Calculated properties

Task: estimate the MACE-MPA-0 (machine-learned potential) result for RePt8 [I4/mmm].
Answer: average volume per atom 15.5 A^3/atom

Q: What does r2SCAN meta-GGA give for EuSi6ON8 [Imm2, no. 44]?
A: The average volume per atom is 11.9 A^3/atom.

Q: What does DFT (PBEsol) give for AgGa2PSe2 [I-4m2] (-0.5% biaxial strain in the (001) plane)?
A: The average volume per atom is 22.7 A^3/atom.

Task: estimate the r2SCAN+rVV10 result for Ba2BiCuS5 [Cmc21].
Answer: average volume per atom 26.0 A^3/atom

Q: What does r2SCAN meta-GGA give for Ti2FeRh [P4/mmm, no. 123]?
A: The average volume per atom is 14.0 A^3/atom.

Task: estimate the r2SCAN+U result for RaV(PO4)2 [C2/m, no. 12].
Answer: average volume per atom 14.0 A^3/atom

Task: estimate the r2SCAN+rVV10 result for Rb4SnO3 [Cc, no. 9].
Answer: average volume per atom 24.9 A^3/atom

Q: What does r2SCAN meta-GGA give for ZrSnSb [Fddd, no. 70]?
A: The average volume per atom is 24.8 A^3/atom.

Task: estimate the r2SCAN meta-GGA result for CaBi2ZrO6 [R-3].
Answer: average volume per atom 15.3 A^3/atom

Q: What does DFT (PBEsol) give for BaSr2In3 [P4/mmm]?
A: The average volume per atom is 33.5 A^3/atom.

Q: What does r2SCAN meta-GGA give for C14 YOs2?
A: The average volume per atom is 17.9 A^3/atom.

Task: estimate the r2SCAN meta-GGA result for CaReF6 [R-3, no. 148].
Answer: average volume per atom 16.5 A^3/atom